Computed values

Mg$_3$FeO$_4$ (space group C2/m, No. 12); r²SCAN+U; largest atom-resolved magnetic moment: 3.41 μB; saturation magnetic polarisation J$_s$: 0.00 T; magnetic energy difference ΔE = E$_{other}$ − E$_{FM}$ (lowest-energy other order): -4 meV per magnetic atom
PS$_2$ (space group C2, No. 5); r²SCAN+D3(BJ); lowest q = 0 optical phonon frequency ν$_{opt}$ (minus sign if imaginary): 37.46 cm⁻¹
K$_3$Tl$_2$CaO$_6$ (space group C2/m, No. 12); r2SCAN; unsigned on-site spin magnetic moment (O, w/ SOC): 0.16 μB; net spin moment with SOC: 1.00 μB per formula unit
Na2[B(OH)4]Cl (space group P4/nmm); HSE06; high-frequency dielectric constant: 2.28; n: 1.51; birefringence: 0.015; below-gap reflectance: 0.041; electronic part of the polarisability (α$_{el}$): 8.91 Å³ per formula unit [measured: refractive index 1.519 (teepleite, at 589 nm, in the basal plane)]
wurtzite GaN, C–In complex ($\mathrm{C_{N}}$–$\mathrm{In_{Ga}}$); HSE06; net spin magnetic moment m$_s$ at defect charge 0: 1 μB
YbCrO$_3$ (space group Pnma, No. 62); r2SCAN; unsigned on-site spin magnetic moment (Yb, w/ SOC): 0.76 μB; unsigned on-site spin magnetic moment (Cr, w/ SOC): 2.25 μB
ZrSe$_2$Br$_2$ (space group P$\bar{1}$, No. 2); r²SCAN+rVV10; convex hull distance ΔE$_{hull}$: 0.0 meV atom⁻¹; cohesive energy: 4.17 eV per atom; theoretical density: 4.87 g cm⁻³
CaLiPb (space group I4/mmm, No. 139); WC; lowest q = 0 optical phonon frequency ν$_{opt}$ (minus sign if imaginary): 43.78 cm⁻¹
BaCa$_2$As$_2$ (space group P$\bar{3}$m1, No. 164), conduction-band electrons; HSE06 with spin–orbit coupling; Seebeck coefficient at 900 K and a carrier concentration of 1e+18 cm⁻³: -668 μV/K; Seebeck coefficient at 900 K and a carrier concentration of 1e+19 cm⁻³: -470 μV/K; Seebeck coefficient at 900 K and a carrier concentration of 1e+20 cm⁻³: -275 μV/K; Seebeck coefficient at 900 K and a carrier concentration of 1e+21 cm⁻³: -106 μV/K
Nb$_2$Cr$_3$Co (space group R$\bar{3}$m, No. 166); MACE-MPA-0 (machine-learned potential); lowest q = 0 optical phonon frequency ν$_{opt}$ (minus sign if imaginary): -50.34 cm⁻¹
CoNiCu$_3$Al$_5$ (space group P4mm, No. 99), (110)-oriented surface, 4.1 Å film; r²SCAN+rVV10; E$_{surf}$: 1.68 J/m^2
Nb$_3$As (space group P4$_2$/n, No. 86), (110)-oriented surface, top layer Nb, then Nb and Nb; r2SCAN; E$_{surf}$: 1.66 J/m^2
Sc$_6$As$_4$TeS (space group C2/m, No. 12); r2SCAN; d$_{min}$(As–first shell): 2.661 Å; largest As–ligand distance in the first coordination shell: 2.762 Å
W$_4$Rh (space group R$\bar{3}$m, No. 166), on the lattice of Nb4Rh; r²SCAN+SOC; density of electronic states g(E) within roughly 0.2 eV on either side of the Fermi level: 1.222 states/eV per atom
ScPd$_6$In$_8$ (space group R$\bar{3}$, No. 148); r2SCAN; indium 5p occupation number per atom: 2.0; DOS-weighted average of E − E$_F$ over occupied In 5p states: -3.39 eV
LaPdSb (space group F$\bar{4}$3m, No. 216); r²SCAN+rVV10; first-order pressure coefficient of the electronic gap: 2.0 meV/GPa; calculated volume deformation potential of the band gap a$_V$: -0.18 eV; calculated V(∂E$_g$^dir/∂V): -0.55 eV; B: 86.4 GPa
SrVTeO₆ (space group P3̄1c); r2SCAN; 1D u$_{rms}$(Sr) at 0 K: 0.043 Å; 1D u$_{rms}$(V) at 0 K: 0.040 Å; 1D u$_{rms}$(Te) at 0 K: 0.032 Å; 1D u$_{rms}$(O) at 0 K: 0.058 Å
half-Heusler NbRhSn; r2SCAN; 1D u$_{rms}$(Nb) at 298 K: 0.061 Å; 1D u$_{rms}$(Rh) at 298 K: 0.063 Å; 1D u$_{rms}$(Sn) at 298 K: 0.066 Å
Ta$_2$O$_5$ (space group Pbam, No. 55); r2SCAN; average Bader charge of Ta: 3.00 e; average Bader charge of O: -1.20 e
ZnTe (space group I4/m); MACE-MPA-0 (machine-learned potential); max. Γ phonon freq. (computed cell): 189.2 cm⁻¹
BeSb$_2$ (space group C2/c, No. 15), Pb substituting for Sb (site 4 of 5), 6.25% Pb; HSE06; calculated HOMO-LUMO energy gap ΔE$_{HL}$: 0.000 eV
C$_9$H$_{13}$ClCuN$_2$O$_3$ (space group P2$_1$, No. 4); r²SCAN+rVV10; convex hull distance ΔE$_{hull}$: 185 meV atom⁻¹; cohesive energy: 4.60 eV per atom; theoretical density: 1.83 g cm⁻³
Ba$_2$SrNb$_5$O$_{15}$ (space group P4/mbm, No. 127); r2SCAN; magnitude of the Sr quadrupole coupling constant: 1.32 MHz; highest ν$_{NQR}$(Sr): 0.221 MHz
BaSn5 (space group P6/mmm); HSE06 (remark: doubtful); density of electronic states g(E) within roughly 0.2 eV on either side of the Fermi level: 0.355 states/eV per atom
CaRuIn$_4$ (space group Pmma, No. 51); r2SCAN; reflectivity at 450 nm: 55 %; reflectivity at 550 nm: 57 %; reflectivity at 633 nm: 55 %; reflectivity at 650 nm: 56 %
Ag$_2$HgGeTe$_2$S$_2$ (space group Fmm2, No. 42); r²SCAN+rVV10; ΔH$_f$: -0.15 eV per atom
Cd2GeP4 (space group Pnma); r2SCAN; ΔH$_f$: -0.15 eV per atom
AgAs$_2$ (space group P2$_1$/c, No. 14), holes in the valence band; r²SCAN with spin–orbit coupling (remark: The undoped crystal's own electrons and holes change the coefficient by 10 μV/K or more up to 10¹⁸ per cm³ at 600 K and up to 10¹⁹ at 900 K, and the second set's often at heavier doping and lower temperature too. Those values, of which some even have their sign reversed, hang on the gap, and on giving electrons and holes the same relaxation time. r2SCAN usually makes a gap too narrow. HSE06 gives these bands a gap of 0.95 eV); Seebeck coefficient at 600 K and a carrier concentration of 1e+18 cm⁻³: 498 μV/K; Seebeck coefficient at 600 K and a carrier concentration of 1e+19 cm⁻³: 409 μV/K; Seebeck coefficient at 600 K and a carrier concentration of 1e+20 cm⁻³: 240 μV/K; Seebeck coefficient at 600 K and a carrier concentration of 1e+21 cm⁻³: 99 μV/K
SnHfO3 (space group R3m); PET-MAD-S 1.6+D3(BJ) (machine-learned potential); lowest q = 0 optical phonon frequency ν$_{opt}$ (minus sign if imaginary): 129.4 cm⁻¹; mean κ$_{lat}$ (T = 300 K): 5.409 W m-1 K-1; phonon thermal conductivity κ$_{ph}$ in the plane normal to c at 300 K: 6.069 W m-1 K-1; c-axis κ$_{lat}$ at 300 K: 4.087 W m-1 K-1; directionally averaged lattice thermal conductivity at 300 K without isotope scattering: 5.445 W m-1 K-1
fluorite-type CoF$_2$; r²SCAN+U; stiffness coefficient c$_{11}$: 286 GPa; stiffness coefficient c$_{12}$: 64.8 GPa; stiffness coefficient c$_{44}$: 26.9 GPa
RuAl2 (space group Fddd), C on Al's site, in the growth that favours it most; r²SCAN with HSE06 band edges (remark: further charges may be stable); formation energy at the VBM for charge state +1: 4.05 eV; formation energy at the VBM for charge state -1: 3.92 eV; formation energy at the VBM for charge state -2: 4.29 eV; formation energy at the VBM for charge state -3: 5.17 eV
Mo$_4$ZnGaC$_2$ (space group P$\bar{6}$m2, No. 187); HSE06; atomic volume: 13.1 A^3/atom